With r²SCAN, we obtain for CoRuP in P4/nmm a volume of the unit cell (Z = 2) of 75.72 Å³.
Calculations on V1 W1 Zr1 in Imma with r²SCAN yield a volume of the unit cell (Z = 4) of 209.4 Å³ and a volume per atom of 17.45 Å³.
With HSE06+D3(BJ), we obtain for Pt1 S2 Se2 Te1 in P1 a volume of the unit cell of 129.5 Å³ and a number of atoms in the cell of 6.
With r²SCAN+rVV10, we obtain for Ga1 Se2 Te3 Y6 in C2/m a volume of the unit cell of 642.2 Å³ and a number of formula units Z of 2.
Calculations on H4 P2 Yb1 in I4₁/amd with HSE06 yield a volume of the unit cell of 460.1 Å³ and a number of formula units Z of 4.
With r²SCAN, we obtain for Au3 Th1 in P6₃/mmc a volume of the unit cell (8 atoms) of 175.0 Å³.
Calculations on Cu7 Si2 in P3̄m1 with PBEsol yield a volume of the unit cell of 104.4 Å³ and a number of atoms in the cell of 9.
With PET-OMat-S (machine-learned potential), we obtain for Hg1 Sc4 Zr1 in P4/mmm a volume of the unit cell (6 atoms) of 140.7 Å³.
Calculations on fergusonite lutetium tantalate in C2/c with PBEsol yield a volume of the unit cell of 280.8 Å³, a number of atoms in the cell of 24 and a volume per atom of 11.70 Å³.
With PBEsol, we obtain for Br6 Ca1 Cs2 Sr1 in Fm3̄m a volume of the unit cell (40 atoms) of 1533 Å³.
Calculations on Cu1 Lu1 Se3 Sr1 in Cmcm with r²SCAN+rVV10 yield a volume of the unit cell of 559.7 Å³ and a number of atoms in the cell of 24.
Calculations on CrB-type niobium monoboride in Cmcm with r²SCAN+SOC yield a volume of the unit cell of 91.34 Å³ and a number of atoms in the cell of 8.